Simulation summary

Within r2SCAN+rVV10, C7H5FeNO5 [No. 14] is found to have a net magnetic moment μ of 0.2 μB per atom.
Cu3(TeO3)2I2 [No. 12] was studied in r2SCAN+rVV10, where its net magnetic moment μ equals 0.0 μB per atom.
L12 CrPt3 was studied in BEEF-vdW, where its net magnetic moment μ equals 0.7 μB per atom. In the lab, CrPt3 (Pm-3m) shows a saturation moment per atom of 0.545 μB (Cu3Au type, 0 K, ordered state).
Al4SiO8 [P-1] was studied in r2SCAN, where its net magnetic moment μ equals 0.0 μB per atom.
cubic Laves phase LaOs2 was studied in r2SCAN+rVV10, where its net magnetic moment μ equals 0.0 μB per atom.
CeCrP2N6 [No. 15] was studied in r2SCAN, where its net magnetic moment μ equals 0.2 μB per atom.
Eu2SiN2O2 [No. 164] (at 2 GPa) was studied in HSE06, where its net magnetic moment μ equals 1.7 μB per atom.
Within r2SCAN, Y2VPt9 [No. 123] is found to have a net magnetic moment μ of 0.0 μB per atom.
Within r2SCAN, Yb2AmSbO6 [P21/c] is found to have a net magnetic moment μ of 0.6 μB per atom.
UAuSn [No. 194] was studied in rVV10, where its net magnetic moment μ equals 0.9 μB per atom.
A (11-20)-oriented surface of Co3PdNi2 [No. 187] (7.6 Å thick) was studied in r2SCAN, where its net magnetic moment μ equals 1.3 μB per atom.
ordered ZnTe0.2Se0.8 [No. 82] was studied in r2SCAN, where its net magnetic moment μ equals 0.0 μB per atom.
calcium orthostannate [No. 55] was studied in r2SCAN, where its net magnetic moment μ equals 0.0 μB per atom.
Within r2SCAN, Ta3Pt4C [No. 40] is found to have a net magnetic moment μ of 0.0 μB per atom.
Within r2SCAN+rVV10, CuRhF5 [No. 15] is found to have a net magnetic moment μ of 0.0 μB per atom.
Ta3MoNi2B4 [No. 8] was studied in r2SCAN, where its net magnetic moment μ equals 0.0 μB per atom.
Within r2SCAN+U, CeCrBO5 [C2/c] is found to have a net magnetic moment μ of 0.4 μB per atom.
Within r2SCAN, PdS2 [C2/c] is found to have a net magnetic moment μ of 0.0 μB per atom.
Zr4MnPd3 [P4/mmm] was studied in r2SCAN, where its net magnetic moment μ equals 0.0 μB per atom.
Ti2NbNi2 [No. 127] was studied in r2SCAN, where its net magnetic moment μ equals 0.2 μB per atom.
scheelite-type strontium chromate was studied in r2SCAN+U, where its net magnetic moment μ equals 0.0 μB per atom.
stannite copper magnesium tin selenide was studied in r2SCAN, where its net magnetic moment μ equals 0.0 μB per atom.
Within r2SCAN, MnCoAl5 [P4/mmm] is found to have a net magnetic moment μ of 0.5 μB per atom.
Within vdW-DF-cx, C15 LaRh2 [Fd-3m] is found to have a net magnetic moment μ of 0.0 μB per atom.